Computed values

Calculations on Sc2Rh3Ir3 (Pmmm) with r2SCAN yield an energy above hull of 6 meV/atom, a cohesive energy of 6.37 eV/atom, a states at Fermi level of 0.98 per eV per atom, an unenhanced Sommerfeld coefficient of 18.40 mJ/(mol K²), a density of 13.57 g/cm³ and a formation energy with spin-orbit coupling of -0.655 eV/atom.
With r2SCAN, we obtain for YAgO (P4/nmm) an energy above hull of 81 meV/atom, a cohesive energy of 5.46 eV/atom, a states at Fermi level of 0.09 per eV per atom, an unenhanced Sommerfeld coefficient of 0.60 mJ/(mol K²) and a density of 6.41 g/cm³.
Calculations on LiEuBi (Pnma) with r²SCAN+rVV10 yield an energy above hull of 0.0 meV/atom, a cohesive energy of 3.16 eV/atom, a states at Fermi level of 0.11 per eV per atom, an unenhanced Sommerfeld coefficient of 0.75 mJ/(mol K²), a density of 7.53 g/cm³ and a formation energy with spin-orbit coupling of -0.953 eV/atom.
Calculations on La2ScMg (P4mm) with r2SCAN yield an energy above hull of 63 meV/atom, a cohesive energy of 3.41 eV/atom, a states at Fermi level of 0.97 per eV per atom, an unenhanced Sommerfeld coefficient of 9.16 mJ/(mol K²) and a density of 4.65 g/cm³.
With r2SCAN, we obtain for Ca3Mg2Cu7 (R-3m) an energy above hull of 57 meV/atom, a cohesive energy of 3.14 eV/atom, a states at Fermi level of 0.51 per eV per atom, an unenhanced Sommerfeld coefficient of 14.5 mJ/(mol K²) and a density of 4.84 g/cm³.
With r2SCAN, we obtain for Ca8CuN2 (C2/m) an energy above hull of 100 meV/atom, a cohesive energy of 3.15 eV/atom, a states at Fermi level of 0.49 per eV per atom, an unenhanced Sommerfeld coefficient of 12.8 mJ/(mol K²) and a density of 2.22 g/cm³.
Calculations on Sc4CoRh2 (R-3m) with r2SCAN yield an energy above hull of 74 meV/atom, a cohesive energy of 5.17 eV/atom, a states at Fermi level of 0.59 per eV per atom, an unenhanced Sommerfeld coefficient of 9.66 mJ/(mol K²) and a density of 5.77 g/cm³.
With r2SCAN, we obtain for MoCrAs2 (Imm2) an energy above hull of 146 meV/atom, a cohesive energy of 3.93 eV/atom, a states at Fermi level of 0.33 per eV per atom, an unenhanced Sommerfeld coefficient of 3.16 mJ/(mol K²) and a density of 7.81 g/cm³.
With r2SCAN, we obtain for CrCo2Ni (P4/mmm) an energy above hull of 131 meV/atom, a cohesive energy of 4.28 eV/atom, a states at Fermi level of 0.67 per eV per atom, an unenhanced Sommerfeld coefficient of 6.32 mJ/(mol K²) and a density of 8.54 g/cm³.
Calculations on HgMn4PaS8 (R3m) with r2SCAN yield an energy above hull of 33 meV/atom, a cohesive energy of 4.19 eV/atom, a states at Fermi level of 0.30 per eV per atom, an unenhanced Sommerfeld coefficient of 9.8 mJ/(mol K²), a density of 5.02 g/cm³ and a formation energy with spin-orbit coupling of -1.094 eV/atom.
Calculations on Ti3VRh2 (P4/mmm) with r2SCAN yield an energy above hull of 21 meV/atom, a cohesive energy of 5.54 eV/atom, a states at Fermi level of 0.62 per eV per atom, an unenhanced Sommerfeld coefficient of 8.70 mJ/(mol K²) and a density of 7.45 g/cm³.
With r2SCAN, we obtain for Cs2Mg5Sn3 (I4/mmm) an energy above hull of 0.0 meV/atom, a cohesive energy of 2.25 eV/atom, a states at Fermi level of 0.29 per eV per atom, an unenhanced Sommerfeld coefficient of 6.9 mJ/(mol K²), a density of 3.91 g/cm³ and a formation energy with spin-orbit coupling of -0.282 eV/atom.
With r2SCAN, we obtain for Nb3Rh2Au (P4/mmm) an energy above hull of 13 meV/atom, a cohesive energy of 5.95 eV/atom, a states at Fermi level of 0.85 per eV per atom, an unenhanced Sommerfeld coefficient of 12.00 mJ/(mol K²), a density of 11.65 g/cm³ and a formation energy with spin-orbit coupling of -0.365 eV/atom.
Calculations on CsTcCoP2 (I-4m2) with r2SCAN yield an energy above hull of 0.0 meV/atom, a cohesive energy of 4.28 eV/atom, a states at Fermi level of 0.54 per eV per atom, an unenhanced Sommerfeld coefficient of 6.35 mJ/(mol K²) and a density of 5.29 g/cm³.
With r2SCAN, we obtain for Ni2IrInB (P4/mmm) an energy above hull of 64 meV/atom, a cohesive energy of 5.22 eV/atom, a states at Fermi level of 0.43 per eV per atom, an unenhanced Sommerfeld coefficient of 5.05 mJ/(mol K²), a density of 11.44 g/cm³ and a formation energy with spin-orbit coupling of -0.207 eV/atom.
Calculations on ScNiSi2 (Immm) with r2SCAN yield an energy above hull of 24 meV/atom, a cohesive energy of 5.25 eV/atom, a states at Fermi level of 0.36 per eV per atom, an unenhanced Sommerfeld coefficient of 3.36 mJ/(mol K²) and a density of 4.51 g/cm³.
Calculations on PrCo2B2 (I4/mmm) with r2SCAN yield an energy above hull of 0.0 meV/atom, a states at Fermi level of 0.38 per eV per atom, an unenhanced Sommerfeld coefficient of 4.45 mJ/(mol K²) and a density of 7.23 g/cm³.
With r2SCAN, we obtain for BaMgAu5Si2 (P4/mmm) an energy above hull of 76 meV/atom, a cohesive energy of 3.78 eV/atom, a states at Fermi level of 0.32 per eV per atom, an unenhanced Sommerfeld coefficient of 6.84 mJ/(mol K²), a density of 9.86 g/cm³ and a formation energy with spin-orbit coupling of -0.434 eV/atom.
With r2SCAN, we obtain for Ba2Pt4GeSb3 (P-4m2) an energy above hull of 18 meV/atom, a cohesive energy of 4.70 eV/atom, a states at Fermi level of 0.48 per eV per atom, an unenhanced Sommerfeld coefficient of 11.3 mJ/(mol K²), a density of 10.56 g/cm³ and a formation energy with spin-orbit coupling of -0.839 eV/atom.
Calculations on Ba6AgI5 (C2/m) with r²SCAN+rVV10 yield an energy above hull of 0.0 meV/atom, a cohesive energy of 3.34 eV/atom, a states at Fermi level of 0.52 per eV per atom, an unenhanced Sommerfeld coefficient of 14.8 mJ/(mol K²), a density of 5.15 g/cm³ and a formation energy with spin-orbit coupling of -1.345 eV/atom.
With r2SCAN, we obtain for Sr2PdCu4Sb3 (P-4m2) an energy above hull of 65 meV/atom, a cohesive energy of 3.62 eV/atom, a states at Fermi level of 0.23 per eV per atom, an unenhanced Sommerfeld coefficient of 5.5 mJ/(mol K²), a density of 7.12 g/cm³ and a formation energy with spin-orbit coupling of -0.523 eV/atom.
Calculations on Nb12P7 (P-6) with r2SCAN yield an energy above hull of 14 meV/atom, a cohesive energy of 6.27 eV/atom, a states at Fermi level of 0.32 per eV per atom, an unenhanced Sommerfeld coefficient of 14.2 mJ/(mol K²) and a density of 7.40 g/cm³.
Calculations on Sc4ZrAl (Cmmm) with r2SCAN yield an energy above hull of 67 meV/atom, a cohesive energy of 4.37 eV/atom, a states at Fermi level of 1.06 per eV per atom, an unenhanced Sommerfeld coefficient of 15.00 mJ/(mol K²) and a density of 3.66 g/cm³.
With r2SCAN, we obtain for CoPtGe2 (Pmc2_1) an energy above hull of 8 meV/atom, a cohesive energy of 4.85 eV/atom, a states at Fermi level of 0.17 per eV per atom, an unenhanced Sommerfeld coefficient of 1.60 mJ/(mol K²), a density of 11.38 g/cm³ and a formation energy with spin-orbit coupling of -0.290 eV/atom.
Calculations on Ba2Pt4Ga3Bi (P-4m2) with r2SCAN yield an energy above hull of 89 meV/atom, a cohesive energy of 4.57 eV/atom, a states at Fermi level of 0.40 per eV per atom, an unenhanced Sommerfeld coefficient of 9.5 mJ/(mol K²), a density of 10.99 g/cm³ and a formation energy with spin-orbit coupling of -0.762 eV/atom.
Calculations on Sr2Au3Al4Ge (P-4m2) with r2SCAN yield an energy above hull of 37 meV/atom, a cohesive energy of 3.84 eV/atom, a states at Fermi level of 0.40 per eV per atom, an unenhanced Sommerfeld coefficient of 9.5 mJ/(mol K²), a density of 7.42 g/cm³ and a formation energy with spin-orbit coupling of -0.654 eV/atom.
With r2SCAN, we obtain for BaYPt2Zn2 (P-3m1) an energy above hull of 15 meV/atom, a cohesive energy of 4.28 eV/atom, a states at Fermi level of 0.62 per eV per atom, an unenhanced Sommerfeld coefficient of 8.76 mJ/(mol K²), a density of 8.99 g/cm³ and a formation energy with spin-orbit coupling of -0.853 eV/atom.
Calculations on La2NiPtSi4 (Amm2) with r2SCAN yield an energy above hull of 85 meV/atom, a cohesive energy of 5.49 eV/atom, a states at Fermi level of 0.50 per eV per atom, an unenhanced Sommerfeld coefficient of 9.44 mJ/(mol K²), a density of 7.07 g/cm³ and a formation energy with spin-orbit coupling of -0.878 eV/atom.
Calculations on Pt3Zn2 (P4/mmm) with r2SCAN yield an energy above hull of 22 meV/atom, a cohesive energy of 4.50 eV/atom, a states at Fermi level of 0.39 per eV per atom, an unenhanced Sommerfeld coefficient of 4.65 mJ/(mol K²), a density of 16.54 g/cm³ and a formation energy with spin-orbit coupling of -0.477 eV/atom.
With r2SCAN, we obtain for Er3Ag3Ga8 (Immm) an energy above hull of 0.0 meV/atom, a states at Fermi level of 0.19 per eV per atom, an unenhanced Sommerfeld coefficient of 6.2 mJ/(mol K²) and a density of 8.91 g/cm³.
With r2SCAN, we obtain for SrNiPt2Ga4 (R-3m) an energy above hull of 107 meV/atom, a cohesive energy of 4.28 eV/atom, a states at Fermi level of 0.31 per eV per atom, an unenhanced Sommerfeld coefficient of 5.84 mJ/(mol K²), a density of 9.44 g/cm³ and a formation energy with spin-orbit coupling of -0.622 eV/atom.
With r2SCAN, we obtain for Rh9PdPt2 (P4/mmm) an energy above hull of 38 meV/atom, a cohesive energy of 5.35 eV/atom, a states at Fermi level of 1.46 per eV per atom, an unenhanced Sommerfeld coefficient of 41.4 mJ/(mol K²), a density of 13.99 g/cm³ and a formation energy with spin-orbit coupling of 0.016 eV/atom.